Task: estimate the r2SCAN+rVV10 result for orthorhombic germanium selenide (100)/rock-salt sodium iodide (100).
Answer: work of separation 0.279 J/m2, shortest interatomic distance across the interface 3.42 angstrom and interface dipole 0.106 eV

Q: What does r2SCAN+rVV10 give for rock-salt holmium arsenide (100)/CsCl-type YbIn(100)?
A: The work of separation is 1.37 J/m2, the shortest interatomic distance across the interface is 2.79 angstrom and the contact potential difference Φ(HoAs) − Φ(YbIn) is 1.15 eV.

Q: What does r2SCAN+rVV10 give for monoclinic Bi2Se3O10(110)/tetragonal bismuth oxyselenide (103)?
A: The work of separation is 0.51 J/m2, the shortest interatomic distance across the interface is 2.11 angstrom and the interface dipole is 0.76 eV.

Q: What does r2SCAN+rVV10 give for tetragonal trinickel phosphide (100)/tetragonal chromium dioxide (100)?
A: The work of separation is 2.14 J/m2, the shortest interatomic distance across the interface is 1.85 angstrom and the contact potential difference Φ(Ni3P) − Φ(CrO2) is -1.68 eV.

Task: estimate the r2SCAN+rVV10 result for Pnma MoO3(100) on P4mm BaTiO3(110).
Answer: work of separation 0.33 J/m2, shortest interatomic distance across the interface 2.80 angstrom and interface dipole 0.32 eV

Q: What does r2SCAN+rVV10 give for half-Heusler DyNiSb(100)/hexagonal beryllium oxide (11-20)?
A: The work of separation is 0.63 J/m2, the shortest interatomic distance across the interface is 2.00 angstrom and the interface dipole is 0.62 eV.

Task: estimate the r2SCAN+rVV10 result for Fd-3m ZnRh2O4(110) on Fm-3m AgBr(110), fit 2.
Answer: work of separation 1.70 J/m2, shortest interatomic distance across the interface 2.26 angstrom and interface dipole 0.402 eV

Q: What does r2SCAN+rVV10 give for B2 HoRh(110)/cubic copper tantalum selenide (110) (remark: this method failed a lab check: work of separation)?
A: The work of separation is 1.51 J/m2.

Q: What does r2SCAN+rVV10 give for PbFCl-type neodymium oxychloride (001)/cubic lithium selenide (110)?
A: The work of separation is 0.62 J/m2, the shortest interatomic distance across the interface is 2.31 angstrom and the interface dipole is 0.36 eV.

Task: estimate the r2SCAN+rVV10 result for Fd-3m ZrMo2(111) on Fd-3m HfW2(111).
Answer: work of separation 6.92 J/m2, shortest interatomic distance across the interface 2.70 angstrom and contact potential difference Φ(ZrMo2) − Φ(HfW2) -1.60 eV

Task: estimate the r2SCAN+rVV10 result for Pnma TlF3(010) on Fm-3m BaSe(100).
Answer: work of separation 1.30 J/m2 and shortest interatomic distance across the interface 2.59 angstrom

Q: What does r2SCAN+rVV10 give for cubic zirconium nitride (100)/cubic Sc3InN(100)?
A: The work of separation is 3.68 J/m2, the shortest interatomic distance across the interface is 2.25 angstrom and the contact potential difference Φ(ZrN) − Φ(Sc3InN) is -1.31 eV.

Q: What does r2SCAN+rVV10 give for cubic Nb3Pt(111)/orthorhombic Cu2SnTe3(101)?
A: The work of separation is 2.93 J/m2, the shortest interatomic distance across the interface is 2.65 angstrom and the contact potential difference Φ(Nb3Pt) − Φ(Cu2SnTe3) is -0.518 eV.

Q: What does r2SCAN+rVV10 give for tetragonal Ba2HfS4(001)/cubic gallium arsenide (100)?
A: The work of separation is 0.57 J/m2, the shortest interatomic distance across the interface is 2.37 angstrom and the interface dipole is -1.91 eV.

Task: estimate the r2SCAN+rVV10 result for cubic strontium selenide (100)/antiperovskite Na3OCl(100).
Answer: work of separation 1.42 J/m2, shortest interatomic distance across the interface 2.40 angstrom and interface dipole 0.396 eV

Q: What does r2SCAN+rVV10 give for orthorhombic ditungsten carbide (101)/scheelite-type zirconium germanate (112) (remark: this method failed a lab check: work of separation)?
A: The work of separation is 3.05 J/m2.

Task: estimate the r2SCAN+rVV10 result for rhombohedral NaErS2(10-11)/hexagonal molybdenum ditelluride (0001), coincidence cell 2.
Answer: work of separation 0.283 J/m2, shortest interatomic distance across the interface 3.19 angstrom and interface dipole -0.284 eV

Q: What does r2SCAN+rVV10 give for La(001) on TiSi-ended Ti5Si3(0001) (Mn5Si3 structure)?
A: The work of separation is 2.61 J/m2, the W_ad (capped at 2γ_metal) is 1.68 J/m2, the Young contact angle θ_Y is 0 degrees and the interlayer distance at the interface is 2.13 angstrom.

Task: estimate the r2SCAN+rVV10 result for tetragonal copper indium diselenide (110)/cubic zinc selenide (110).
Answer: work of separation 1.06 J/m2, shortest interatomic distance across the interface 2.38 angstrom and interface dipole 0.0345 eV

Q: What does r2SCAN+rVV10 give for Fm-3m YSe(100) on P4/nmm LaOBr(001) (remark: this method failed a lab check: work of separation)?
A: The work of separation is 0.67 J/m2.

Task: estimate the r2SCAN+rVV10 result for Sb(0001) on Nb2O5(110) (B-type pentoxide structure) (remark: this method failed a lab check: a work of adhesion's change between two substrates).
Answer: work of separation 0.350 J/m2, W_ad (capped at 2γ_metal) 0.351 J/m2 and Young contact angle θ_Y 80.2 degrees

Task: estimate the r2SCAN+rVV10 result for fcc copper(111)/hexagonal hafnium(0001), coincidence cell 2.
Answer: work of separation 4.00 J/m2, shortest interatomic distance across the interface 2.59 angstrom and contact potential difference Φ(Cu) − Φ(Hf) 0.529 eV

Q: What does r2SCAN+rVV10 give for fcc copper(111)/rhombohedral bismuth(0001)?
A: The work of separation is 1.22 J/m2, the shortest interatomic distance across the interface is 2.62 angstrom and the contact potential difference Φ(Cu) − Φ(Bi) is 0.841 eV.

Task: estimate the r2SCAN+rVV10 result for cubic boron phosphide (100)/cubic cadmium telluride (100), coincidence cell 2.
Answer: work of separation 1.66 J/m2, shortest interatomic distance across the interface 2.24 angstrom and interface dipole 0.542 eV